ordered ZrSI0.5Br0.5 in Pmm2, no. 25 was studied in r2SCAN+rVV10, where its density of states at the Fermi level with spin-orbit coupling equals 0.36 per eV per atom.

Within r2SCAN+rVV10, Mg4MnTe4Se in I-4 is found to have a C16 of 5.5 GPa.

Within PBEsol, TiTaCoSi2 in I-4m2, no. 119 is found to have a density ρ of 7.673 g cm⁻³, a mean NN distance of 2.447 Å, a unit-cell edge length a of 3.680 Å, a c-axis length of 10.99 Å and an avg. NN distance at the Ti site (8 neighbors) of 2.835 Å.

Within r2SCAN+rVV10, Rb4CaCl6 in R-3c, no. 167 is found to have a rubidium 4p occupation number per atom of 6.0, an occupied Rb 4p band center relative to the valence band maximum of -8.30 eV, a chlorine 3p occupation number per atom of 5.8 and an occupied Cl 3p band center relative to the valence band maximum of -0.67 eV.

Within r2SCAN, Ru2HfSi in Cmcm, no. 63 is found to have an imaginary dielectric function ε_2 (interband only) at 0.5 eV of 25, an imaginary dielectric function ε_2 (interband only) at 0.75 eV of 18, an imaginary dielectric function ε_2 (interband only) at 1 eV of 18, an imaginary dielectric function ε_2 (interband only) at 1.25 eV of 23, an imaginary dielectric function ε_2 (interband only) at 1.5 eV of 21 and an imaginary dielectric function ε_2 (interband only) at 2 eV of 21.

La2Zn2PSbO2 in P4mm, no. 99 was studied in sX-LDA, where its calculated smallest direct gap equals 0.690 eV.

Within r2SCAN+rVV10, C13H23N3O3 in P1, no. 1 is found to have a d_NN(H–N) of 1.02 Å, a d_NN(C–H) of 1.09 Å, a d_NN(C–O) of 1.23 Å, a d_NN(C–N) of 1.33 Å and a shortest C–C distance of 1.52 Å.

Si2Se3 in Cmcm, no. 63 was studied in r2SCAN+rVV10, where its density ρ equals 3.61 g cm⁻³, its formation energy with respect to competing phases equals 38 meV/atom and its atomisation energy per atom equals 3.96 eV/atom.

Within LDA, InGeTe2 in R-3m, no. 166 (uniaxially strained by +1% along [1-100]) is found to have a softest optical mode frequency at q = 0 (negative if unstable) of 54.43 cm^-1.

Within r2SCAN+rVV10, NaBiCl4 in C2/c is found to have a m_e* (3° from [101]) of 1.4 m_e, a conduction-band effective mass along b of 2.2 m_e and a m_e* (9° from [10−1]) of 11 m_e.

thallium antimony telluride (TlSbTe2) in R3m, no. 160 was studied in PET-OMat-S (machine-learned potential), where its ΔE_f equals -0.23 eV/atom.

Within r2SCAN shifted to the HSE06 gap, Y2GeO4(CO3) in P-1, no. 2 is found to have a direct absorption onset at α = 1 μm⁻¹ of 6.60 eV, a calculated offset of the absorption onset above the band gap of 0.36 eV, a direct absorption onset at α = 10 μm⁻¹ of 7.40 eV, an α at 589 nm (direct transitions only) of 0.00 per μm and a theoretical maximum power conversion efficiency of a 0.5 μm thick solar cell from direct absorption of 0.0 %.